Calculated properties

[r2SCAN with HSE06 band edges] rhombohedral Al₄C₃ (R-3m, #166), Mg_Al defect, site 6c at 0 0 0.29: transition level ε(-1/0) measured from the VBM = 0.09 eV, transition level ε(-1/0) measured down from the CBM = 2.07 eV
[DFT-HSE06] Ga4As3P (P-43m), V on Ga's site: transition level ε(-1/0) measured from the VBM = 1.21 eV, transition level ε(-1/0) measured down from the CBM = 0.46 eV
[PBE0] monoclinic Ga₂O₃, (Ca_Ga–Zn_Ga) defect complex (remark: the host may rearrange around Ca_Ga–Zn_Ga(+1)): transition level ε(0/+1) measured from the VBM = 0.90 eV
[DD-RSH-CAM] monoclinic La₂YRhO₆ (P2₁/c, #14), N_O defect, site 4e at 0.37 0.21 0.06: transition level ε(0/+1) measured from the VBM = 1.56 eV, transition level ε(0/+1) measured down from the CBM = 3.39 eV, transition level ε(-1/0) measured from the VBM = 2.13 eV, transition level ε(-1/0) measured down from the CBM = 2.81 eV
[DFT-r2SCAN] HfZrO4 (Pc), W on Hf's site next to interstitial H, an ordered alloy (remark: some electrons of W_Hf–H_i(-3) may be the host's own): transition level ε(-3/-2) measured from the VBM = 4.15 eV
[r2SCAN+rVV10 with HSE06 band edges] tetragonal CdZnSe₂ (I-42d, #122), Se_Zn defect: transition level ε(+1/+2) measured from the VBM = 0.18 eV, transition level ε(+1/+2) measured down from the CBM = 1.72 eV, transition level ε(0/+1) measured from the VBM = 0.54 eV, transition level ε(0/+1) measured down from the CBM = 1.36 eV, transition level ε(-1/0) measured from the VBM = 1.70 eV, transition level ε(-1/0) measured down from the CBM = 0.21 eV
[PBE0] monoclinic HfO₂ (P2₁/c, #14), (Zr_Hf–v_O) defect complex: transition level ε(+1/+2) measured from the VBM = 3.96 eV, transition level ε(0/+1) measured from the VBM = 4.40 eV, transition level ε(-1/0) measured from the VBM = 5.55 eV, transition level ε(-2/-1) measured from the VBM = 5.98 eV
[DFT-r2SCAN] alpha-GaN, (Li_Ga–S_N) defect complex: transition level ε(0/+1) measured from the VBM = -0.06 eV, transition level ε(-1/0) measured from the VBM = 0.35 eV
[r2SCAN+rVV10 with HSE06 band edges] monoclinic GeSeS (P2₁/c, #14), Se_S defect: transition level ε(0/+1) measured from the VBM = 0.16 eV, transition level ε(0/+1) measured down from the CBM = 2.45 eV
[DFT-HSE06] triclinic AgZn₃InS₅ (P1, #1), Al_Zn defect, site 1a at 0.5 0.94 0.79 (remark: further charges may be stable): transition level ε(0/+1) measured from the VBM = 2.37 eV, transition level ε(0/+1) measured down from the CBM = 0.03 eV
[DD-RSH-CAM] triclinic PtSi₃As₂ (P1, #1), Te_As defect, site 1a at 0.44 0.69 0.31 (remark: further charges may be stable): transition level ε(0/+1) measured from the VBM = 0.54 eV, transition level ε(0/+1) measured down from the CBM = 0.00 eV
[DD-RSH-CAM] cubic Dy₂O₃, Al_Dy defect, site 8a at 0 0 0 (remark: further charges may be stable; 4f levels left out): transition level ε(-2/0) measured from the VBM = 6.19 eV, transition level ε(-2/0) measured down from the CBM = 0.72 eV
[DFT-HSE06] monoclinic InGa₇N₈ (Cm, #8), C_N defect, site 2a at 0.69 0 0.0 (remark: further charges may be stable): transition level ε(-1/0) measured from the VBM = 0.73 eV, transition level ε(-1/0) measured down from the CBM = 1.97 eV
[DD-RSH-CAM] rhombohedral K₂Zr(BO₃)₂ (R-3m, #166), K_Zr defect: transition level ε(-3/-2) measured from the VBM = 3.25 eV, transition level ε(-3/-2) measured down from the CBM = 4.35 eV
[DFT-HSE06] monoclinic InGaZnO₄ (P2/m, #10), (Al_Ga–Fᵢ) defect complex, an ordered alloy (remark: Al_Ga–F_i can rearrange into a lower defect): transition level ε(-1/0) measured from the VBM = 0.97 eV, transition level ε(-1/0) measured down from the CBM = 2.01 eV
[DFT-HSE06] triclinic ScPSe₃S (P-1, #2), N_Se defect, site 2i at 0.12 0.54 0.79: transition level ε(-1/+1) measured from the VBM = 0.61 eV, transition level ε(-1/+1) measured down from the CBM = 1.39 eV